FeGe2 in I4/mcm
functional: PBE+D3
remark: in its own antiferromagnetic order
total magnetic moment per atom: 0.00 μ_B/atom

CrMoO4 in Cmmm
functional: r2SCAN+U
total magnetic moment per atom: 0.67 μ_B/atom

PaCoAgO4 in Imma
functional: r2SCAN+U
total magnetic moment per atom: 0.00 μ_B/atom

Zn2Ba2Si in C2/m
functional: r2SCAN meta-GGA
total magnetic moment per atom: 0.03 μ_B/atom